{"formula": "GeS", "sg": "C2/m, monoclinic", "xc": "r²SCAN+rVV10", "volume of the unit cell [Å³]": 378.4, "number of atoms in the cell": 16}
{"formula": "UHBr₂", "sg": "R3m, rhombohedral", "xc": "r²SCAN+rVV10", "conventional cell volume (hexagonal axes) [Å³]": 288.5, "number of atoms in the cell": 12}
{"formula": "TiNb₇N₈", "sg": "P2/m, monoclinic", "xc": "PET-OMat-S (machine-learned potential)", "unit cell volume (Z = 1) [Å³]": 174.3}
{"formula": "HfTa3Si4", "sg": "Pmma", "xc": "MACE-MPA-0 (machine-learned potential)", "unit cell volume [Å³]": 256.5, "number of formula units Z": 2}
{"formula": "Mg₂Zr₃TiO₁₀", "sg": "Cm, monoclinic", "xc": "PBEsol", "volume of the unit cell [Å³]": 411.4, "number of atoms in the cell": 32}
{"formula": "Co₃AuSb₁₂", "sg": "R-3, rhombohedral", "xc": "r²SCAN+rVV10", "volume of the conventional unit cell (hexagonal axes) [Å³]": 1166, "number of formula units Z": 3, "volume per atom [Å³]": 24.30}
{"formula": "Mg₁₁GaSe₈S₄", "sg": "P1, triclinic", "xc": "HSEsol", "unit cell volume (48 atoms) [Å³]": 1181}
{"formula": "Ag₂PdO₂", "sg": "Immm, orthorhombic", "xc": "HSE06", "cell volume V (Z = 2) [Å³]": 139.7}